Computed values

NbFeIrAl [F-43m] | r2SCAN meta-GGA | energy above hull: 18 meV/atom | cohesive energy: 6.02 eV/atom | states at Fermi level: 0.30 per eV per atom | unenhanced Sommerfeld coefficient: 2.84 mJ/(mol K²) | density: 10.62 g/cm³ | formation energy with spin-orbit coupling: -0.561 eV/atom
Ti4BBi2 [I4/m] | r2SCAN meta-GGA | energy above hull: 0.0 meV/atom | cohesive energy: 4.65 eV/atom | states at Fermi level: 0.54 per eV per atom | unenhanced Sommerfeld coefficient: 8.82 mJ/(mol K²) | density: 7.94 g/cm³ | formation energy with spin-orbit coupling: -0.416 eV/atom
BaPd4As3 [P4/mmm] | r2SCAN meta-GGA | energy above hull: 67 meV/atom | cohesive energy: 4.01 eV/atom | states at Fermi level: 0.53 per eV per atom | unenhanced Sommerfeld coefficient: 9.92 mJ/(mol K²) | density: 7.97 g/cm³
Ca5Ag2N2 [C2/m] | r2SCAN+rVV10 | energy above hull: 142 meV/atom | cohesive energy: 3.56 eV/atom | states at Fermi level: 0.25 per eV per atom | unenhanced Sommerfeld coefficient: 5.31 mJ/(mol K²) | density: 3.30 g/cm³
LaCoGe3 [Cmmm] | r2SCAN meta-GGA | energy above hull: 67 meV/atom | cohesive energy: 4.56 eV/atom | states at Fermi level: 0.47 per eV per atom | unenhanced Sommerfeld coefficient: 5.55 mJ/(mol K²) | density: 7.11 g/cm³; vs experimental value: LaCoGe3 (I4mm): Sommerfeld coefficient 4.4 mJ/(mol K²)
In2Sn4Bi [Cmmm] | r2SCAN meta-GGA | energy above hull: 204 meV/atom | cohesive energy: 2.70 eV/atom | states at Fermi level: 0.53 per eV per atom | unenhanced Sommerfeld coefficient: 8.75 mJ/(mol K²) | density: 7.61 g/cm³ | formation energy with spin-orbit coupling: 0.181 eV/atom
BiCuSnS4 [Imma] | r2SCAN meta-GGA | energy above hull: 57 meV/atom | cohesive energy: 3.43 eV/atom | states at Fermi level: 0.03 per eV per atom | unenhanced Sommerfeld coefficient: 0.56 mJ/(mol K²) | density: 5.46 g/cm³ | formation energy with spin-orbit coupling: -0.339 eV/atom
Mn3GaC [Pm-3m] | r2SCAN meta-GGA | energy above hull: 0.0 meV/atom | cohesive energy: 4.19 eV/atom | states at Fermi level: 0.46 per eV per atom | unenhanced Sommerfeld coefficient: 5.45 mJ/(mol K²) | density: 6.50 g/cm³
Hf3Te4 [P6_3/m] | r2SCAN+rVV10 | energy above hull: 15 meV/atom | cohesive energy: 5.17 eV/atom | states at Fermi level: 0.33 per eV per atom | unenhanced Sommerfeld coefficient: 5.53 mJ/(mol K²) | density: 8.63 g/cm³ | formation energy with spin-orbit coupling: -0.867 eV/atom
KBi2Cl8 [Cmmm] | r2SCAN+rVV10 | energy above hull: 51 meV/atom | cohesive energy: 2.81 eV/atom | states at Fermi level: 0.04 per eV per atom | unenhanced Sommerfeld coefficient: 1.1 mJ/(mol K²) | density: 4.06 g/cm³ | formation energy with spin-orbit coupling: -1.224 eV/atom
TiCoRhSn [F-43m] | r2SCAN meta-GGA | energy above hull: 4 meV/atom | cohesive energy: 5.10 eV/atom | states at Fermi level: 0.18 per eV per atom | unenhanced Sommerfeld coefficient: 1.68 mJ/(mol K²) | density: 9.08 g/cm³ | formation energy with spin-orbit coupling: -0.572 eV/atom
Sr2Ni4InGe3 [P-4m2] | r2SCAN meta-GGA | energy above hull: 78 meV/atom | cohesive energy: 4.04 eV/atom | states at Fermi level: 0.64 per eV per atom | unenhanced Sommerfeld coefficient: 15.0 mJ/(mol K²) | density: 6.84 g/cm³